Simulation summary

According to r2SCAN, ScMn2B6 (Immm) has a nearest-neighbour spacing d(B–B) of 1.71 Å, a Mn–B nearest-neighbor distance of 2.05 Å and a Sc–B nearest-neighbor distance of 2.68 Å.
At the r2SCAN level, Mg4Pt2GaGe (P-6m2) shows a Pt–Ga nearest-neighbor distance of 2.52 Å, a Pt–Ge nearest-neighbor distance of 2.52 Å, a nearest-neighbour spacing d(Mg–Mg) of 2.80 Å and a Mg–Pt nearest-neighbor distance of 2.82 Å.
According to r2SCAN, TaVRhIr (I-4m2) has a Ta–Ir nearest-neighbor distance of 2.73 Å, a Ta–Rh nearest-neighbor distance of 2.73 Å and a V–Rh nearest-neighbor distance of 2.73 Å.
According to r²SCAN+U, NaNi(SO4)F·2H2O (P21/m) has a H–O nearest-neighbor distance of 0.98 Å, a S–O nearest-neighbor distance of 1.46 Å, a Ni–F nearest-neighbor distance of 1.98 Å and a Na–F nearest-neighbor distance of 2.22 Å.
According to r2SCAN, KLiCrO4 (Pna21) has a Cr–O nearest-neighbor distance of 1.62 Å, a Li–O nearest-neighbor distance of 1.91 Å and a K–O nearest-neighbor distance of 2.67 Å.
At the r²SCAN+rVV10 level, Cu3GaTe4 (Pmn21) shows a Cu–Te nearest-neighbor distance of 2.52 Å and a Ga–Te nearest-neighbor distance of 2.63 Å.
At the r²SCAN+rVV10 level, Tl2(OH)Cl (P21/m) shows an O–H nearest-neighbor distance of 0.97 Å, a Tl–O nearest-neighbor distance of 2.56 Å and a H–Cl nearest-neighbor distance of 2.62 Å.
At the r2SCAN level, La2Ni3ZnSn4 (P-4m2) shows a Ni–Sn nearest-neighbor distance of 2.53 Å, a Zn–Sn nearest-neighbor distance of 2.65 Å and a La–Sn nearest-neighbor distance of 3.36 Å.